| Compound | Symmetry | Theory | Result |
|---|---|---|---|
| KTlTeSe4 | Cm | r²SCAN+rVV10 | occupied Te 5s band center relative to the valence band maximum -10.77 eV; Te 5p electron count per atom (filled states) 3.7; occupied Te 5p band center relative to the valence band maximum -2.92 eV; Se 4p electron count per atom (filled states) 4.4; occupied Se 4p band center relative to the valence band maximum -2.71 eV |
| K2U2VSe6 | No. 12 | r²SCAN+rVV10 | occupied V 3d band center relative to the valence band maximum -1.41 eV; Se 4p electron count per atom (filled states) 4.6; occupied Se 4p band center relative to the valence band maximum -2.95 eV |
| NiIn2Se4 | No. 1 | r²SCAN+rVV10 | occupied Se 4p band center relative to the valence band maximum -2.80 eV |